Formula, Space group, Functional, Phonon cutoff frequency [1/cm], Highest long-wavelength LO phonon frequency ω_LO [1/cm], Average phonon frequency ⟨ω⟩ [1/cm], T_D derived from the average phonon frequency [K], Maximum phonon gap width Δω_max [1/cm], ZPE [meV/atom]
gallium monoxide, "Imm2, orthorhombic", DFT (r2SCAN), 732, 722, 341, 654, 122, 63.4